{"compound": "BeZnTe2", "space_group": "#160", "method": "DFT-r2SCAN", "volume of the unit cell (hexagonal axes, Z = 3) [Å³]": 307.4, "volume per atom [Å³]": 25.62}
{"compound": "Pb2MgCdTe2O12", "space_group": "#147", "method": "r2SCAN+rVV10", "volume of the unit cell [Å³]": 226.3, "number of formula units Z": 1, "volume per atom [Å³]": 12.57}
{"compound": "Ca3NSb", "space_group": "Pm-3m", "method": "DFT-PBE", "volume of the unit cell (5 atoms) [Å³]": 115.1, "volume per atom [Å³]": 23.02}
{"compound": "Ba2VInAl2S8", "space_group": "P-42m", "method": "DFT-HSE06", "volume of the unit cell [Å³]": 380.5, "number of atoms in the cell": 14}
{"compound": "TaIrPtNi", "space_group": "#119", "method": "MACE-MPA-0 (machine-learned potential)", "volume of the unit cell [Å³]": 116.7, "number of atoms in the cell": 8}
{"compound": "CsGaCdCl6", "space_group": "#149", "method": "DFT-r2SCAN", "volume of the unit cell (Z = 1) [Å³]": 288.7, "volume per atom [Å³]": 32.08}
{"compound": "MgCdSTe", "space_group": "R3m", "method": "DFT-r2SCAN", "volume of the unit cell (hexagonal axes) [Å³]": 345.3, "number of atoms in the cell": 12}
{"compound": "GaAlN2", "space_group": "#160", "method": "DFT-r2SCAN", "volume of the unit cell (hexagonal axes, 12 atoms) [Å³]": 131.1}
{"compound": "Ti2Cu3", "space_group": "#139", "method": "DFT-HSE06", "remark": "doubtful", "volume of the unit cell [Å³]": 139.0, "number of formula units Z": 2}
{"compound": "2H-CuGaO2", "space_group": "P63/mmc", "method": "DFT-PBEsol", "volume of the unit cell (Z = 2) [Å³]": 87.35}
{"compound": "SrCu", "space_group": "#166", "method": "DFT-PBEsol", "volume of the unit cell (hexagonal axes) [Å³]": 359.1, "number of formula units Z": 6}
{"compound": "Hf2ZrNbO8", "space_group": "Amm2", "method": "DFT (LDA)", "volume of the unit cell [Å³]": 252.3, "number of atoms in the cell": 24}